DFT results

MnPtHf (I4mm, no. 107) by GGA-PBEsol => theoretical density 14.65 g/cc, mean nearest-neighbor separation 2.751 angstrom, lattice parameter a 3.287 angstrom, c 8.990 angstrom, mean Pt-site bond distance (CN = 14) 2.944 angstrom
IrAl2O6 (P321, no. 150) by r²SCAN => theoretical density 6.69 g/cc, cohesive energy (E_coh) 5.57 eV atom⁻¹
La8GeAs5 (I-4, no. 82) by r2SCAN+rVV10 => theoretical density 6.65 g/cc, decomposition energy (negative if stable) 19 meV/atom, cohesive energy (E_coh) 5.25 eV atom⁻¹, electronic density of states at the Fermi level N(EF) 1.04 per eV per atom
Ti4MnPd (P4/mmm) by r²SCAN => theoretical density 6.25 g/cc
hexagonal close-packed Ti by r²SCAN => theoretical density 4.59 g/cc, decomposition energy (negative if stable) 22 meV/atom, cohesive energy (E_coh) 4.67 eV atom⁻¹, electronic density of states at the Fermi level N(EF) 0.81 per eV per atom; vs measured: density = 4540 kg/m³, or 4.54 g/cm³ (at STP), cohesive energy = 469.9 kJ/mol
Al0.47Hf0.2Zr0.19Si0.14O1.765 glass by r2SCAN+rVV10 (remark: a learned potential made the glass) => mass per unit volume 5.03 g/cc
SnPd5Ni2 (P4/mmm, no. 123) by r²SCAN => theoretical density 11.00 g/cc, cohesive energy (E_coh) 4.34 eV atom⁻¹
MoSrO3 (P21/m, no. 11) by r2SCAN+U => theoretical density 5.99 g/cc; vs measured: MoSrO3 (cubic perovskite, Pm-3m): density = 6.127 g/cm³ (theoretical density)
In0.12Ge0.31Si0.13Se0.44 glass by r2SCAN+rVV10 (remark: a learned potential made the glass) => density (d) 4.729 g/cc, Young's modulus E 36.026 GPa, mean coordination 3.100, avg. bond length 2.498 angstrom, formation energy per atom -0.206 eV atom⁻¹
GeO (R3, no. 146) by r²SCAN => theoretical density 4.86 g/cc, decomposition energy (negative if stable) 184 meV/atom, cohesive energy (E_coh) 4.54 eV atom⁻¹
V4Mg2O9 (C2/c, no. 15) by r²SCAN => theoretical density 4.44 g/cc, decomposition energy (negative if stable) 24 meV/atom, cohesive energy (E_coh) 5.92 eV atom⁻¹, electronic density of states at the Fermi level N(EF) 0.24 per eV per atom
Ge0.15Si0.07As0.35Te0.43 glass by a learned potential => mass per unit volume 4.950 g/cc, atomic number density 31.727 atoms/nm³, mean coordination number ⟨r⟩ 2.847